Computed values

With RPBE, we obtain for the (112) facet of Sc4Rh3Sn (P4/mmm, tetragonal) an E_ads(N) from RPBE of -0.87 eV.
Calculations on MgPb3Sn2Se6 (P3m1, trigonal) (-2% [11-20] uniaxial strain) with r²SCAN yield an average volume per atom of 27.0 Å3/atom.
With r2SCAN+rVV10 with HSE06 band edges, we obtain for V_Bi in Bi4SnS7 (P-3m1, trigonal) (2d position, fractional coordinates 1/3, 2/3, 0.16) (remark: further charges may be stable) a number of unpaired electrons in the +2 charge state of 1, a number of unpaired electrons in the +1 charge state of 0.00 and a number of unpaired electrons in the -3 charge state of 0.00.
With r²SCAN, we obtain for NbAu8 (I4/mmm, tetragonal) a niobium 4d density of states at the Fermi energy per eV per niobium atom of 2.30 and a gold 5d density of states at the Fermi energy per eV per gold atom of 0.15.
Calculations on CsHg2Br5 (P2_1/m, monoclinic) with r2SCAN+rVV10 yield a Cs RMS displacement per axis at 0 K of 0.056 Å, a Hg RMS displacement per axis at 0 K of 0.051 Å and a Br RMS displacement per axis at 0 K of 0.058 Å.
Calculations on Mg4MnO5 (C2/m, monoclinic) (T/K = 600) with r2SCAN+U yield a wavenumber below which vibrational modes carry 50% of the heat current of 114 1/cm and a wavenumber below which vibrational modes carry 90% of the heat current of 367 1/cm.
Calculations on CrRu2Ga (Fm-3m, cubic) with SevenNet-l3i5 (machine-learned potential) yield a lowest zone-center optical phonon frequency (negative if imaginary) of 135.7 1/cm.
With r2SCAN with HSE06 band edges, we obtain for C_O in α-PbO2-type GeO2 (in the growth limit that most favours this defect) (remark: further charges may be stable) a defect formation energy ΔHD,q (q = +1, EF = EV) of 2.09 eV, a defect formation energy ΔHD,q (q = 0, EF = EV) of 4.37 eV and a defect formation energy ΔHD,q (q = -1, EF = EV) of 7.45 eV.
With r2SCAN+rVV10, we obtain for an amorphous solid of 6.6% La2O3, 3.5% Nb2O5, 19.4% B2O3, 8.1% SiO2, 62.4% MgO by moles (remark: a learned potential made the glass; this method failed its lab check; its conductivities tend to be low) a harmonic (Allen-Feldman) thermal conductivity at 100 K of 0.444 W m⁻¹ K⁻¹, a harmonic (Allen-Feldman) thermal conductivity at 150 K of 0.628 W m⁻¹ K⁻¹, a harmonic (Allen-Feldman) thermal conductivity at 200 K of 0.749 W m⁻¹ K⁻¹, a harmonic (Allen-Feldman) thermal conductivity at 250 K of 0.828 W m⁻¹ K⁻¹, a harmonic (Allen-Feldman) thermal conductivity at 400 K of 0.951 W m⁻¹ K⁻¹ and a harmonic (Allen-Feldman) thermal conductivity at 500 K of 0.990 W m⁻¹ K⁻¹.
Calculations on V_O in delafossite AgRhO2 (in the growth limit that most favours this defect) with r2SCAN with HSE06 band edges (remark: further charges may be stable) yield a formation energy (EF = Eg/2) of 1.41 eV.
With r²SCAN, we obtain for the (331) facet of Mn2NiSn (F-43m, cubic) a surface energy per unit area of 1.14 J/m².
With r2SCAN+rVV10, we obtain for C13H19NO6 (P21) a mean atoms-in-molecules (AIM) basin volume for C of 8.0 Å3, a mean atoms-in-molecules (AIM) basin volume for H of 6.4 Å3, a mean atoms-in-molecules (AIM) basin volume for O of 15.7 Å3 and a mean atoms-in-molecules (AIM) basin volume for N of 10.4 Å3.
Calculations on the (001) surface of BaW2TeO9 (P21) (ending in Ba over O) with r²SCAN yield a Ba surface-atom displacement along the outward normal, referenced to the slab center of -0.41 Å.
Calculations on CsSnICl2 (P2_1/m, monoclinic) with HSE06 yield a calculated VBM–CBM gap of 2.97 eV.
Calculations on Ge vacancy in Zn2Ge2AsP3 (C2) with HSE06 yield a donor level (0/+) above Ev of 0.15 eV, a donor level (0/+) below Ec of 1.65 eV, a transition level (2-/0) above Ev of 1.52 eV, a transition level (2-/0) below Ec of 0.28 eV, a transition level (4-/2-) above Ev of 1.74 eV and a transition level (4-/2-) below Ec of 0.06 eV.
With r²SCAN, we obtain for NaScSi2O6 (C2/c, monoclinic) (T/K = 300) a lattice contribution to the thermal conductivity along a within one grain of size 100 nm of 3.0 W m⁻¹ K⁻¹, a grain-interior phonon thermal conductivity parallel to b at 100 nm grain size of 2.8 W m⁻¹ K⁻¹ and a c-axis lattice thermal conductivity of a single 100 nm grain of 5.7 W m⁻¹ K⁻¹.